Calculated properties

## rhombohedral LaYSbAs (R3m)
r2SCAN+rVV10 results
elastic stiffness C11: 119 GPa
elastic stiffness C12: 35.4 GPa
elastic stiffness C13: 49.4 GPa
elastic stiffness C33: 110 GPa
elastic stiffness C44: 57.4 GPa
elastic stiffness C14: 18.9 GPa

## tetragonal LaAl8 (I4/mmm)
r2SCAN meta-GGA results
real part of the dielectric function at 633 nm: -29
absorptive part ε_2 of the complex permittivity for 633 nm light: 31

## tetragonal lanthanum orthovanadate (P4/nbm)
r2SCAN meta-GGA results
mean atoms-in-molecules (AIM) charge on La: 2.27 e
mean atoms-in-molecules (AIM) charge on V: 2.28 e
mean atoms-in-molecules (AIM) charge on O: -1.14 e

## rhombohedral BiCrS2 (R-3m)
r2SCAN meta-GGA results
log-log slope of magnetic moment versus volume: 0.43
bulk modulus under hydrostatic loading: 75.7 GPa

## rhombohedral ordered AgMg0.5Hg0.5Cl3 (R3)
r2SCAN shifted to the HSE06 gap results
theoretical excess of the optical onset over the energy gap: 0.50 eV
direct-transition absorption onset at α = 10 × 10⁴ cm⁻¹: 3.58 eV
α_direct at λ = 589 nm: 0.00 per μm
ideal solar cell efficiency for a 0.5 μm thick absorber with direct absorption only: 3.5 %

## orthorhombic GaAl2BO6 (Pna2_1)
HSE06 hybrid DFT results
theoretical smallest direct band-gap energy E_g,dir: 6.53 eV

## trigonal ZrPtSe2Te2 (P-3m1), platinum-site chromium, site fraction 1/4
HSE03 results
total magnetic moment per cell: 2.438 μB
max. atomic spin moment m_s: 3.236 μB

## LiNbO2 (P63/mmc), (0001) surface
the study of adsorption in HSE06+D4 (starting from r2SCAN's structures) results
remark: at this coverage
HSE06-D4 E_ad of H: 1.24 eV

## monoclinic C8H10K4O13 (C2)
r2SCAN+rVV10 results
elastic stiffness C46: -0.7 GPa

## Nb4O5 (P42/nmc)
r2SCAN meta-GGA results
nearest-neighbour Nb–O distance: 2.09 Å

## MnGaSi (I4/mmm)
DFT (PBEsol) results
lowest ω_opt(Γ) (< 0 if imaginary): 83.02 1/cm

## monoclinic MgBeSe2 (Cm)
r2SCAN meta-GGA results
refractive index for light polarized at θ = 63° from z and φ = 0° from x: 2.214
refractive index for light polarized at θ = 27° from z and φ = 180° from x: 2.222
n_b: 2.225

## tetragonal Au5ZnSb (P4/mmm)
r2SCAN meta-GGA results
reflectance (λ = 450 nm): 67 %
reflectance (λ = 550 nm): 72 %
reflectance (λ = 633 nm): 76 %
reflectance (λ = 650 nm): 77 %

## TiSe2 (P63mc), +1.6% biaxial strain in the (0001) plane
DFT-LDA results
remark: doubtful: the average over energy may be far from the value at the Fermi level itself, and can even change the other way
near-Fermi-level density of states (DOS, window half-width ≈ 0.2 eV): 0.374 states/eV per atom

## tetragonal FeNi2Rh9 (P4/mmm)
r2SCAN meta-GGA results
cell volume per atom: 13.3 Å3/atom

## triclinic MgV4O10·4H2O (101) (P-1), OH-terminated, with H beneath
r2SCAN+U results
site-projected magnetic moment of the outermost V atoms: 0.66 μB